When SrNiMnGe2 [I-4m2] (keeping the SrPdMnGe2 lattice) is calculated with PBEsol+DMFT, the largest long-lived d-shell local moment in the paramagnetic state is 2.763 μ_B and the largest instantaneous d-shell moment m_inst is 3.129 μ_B.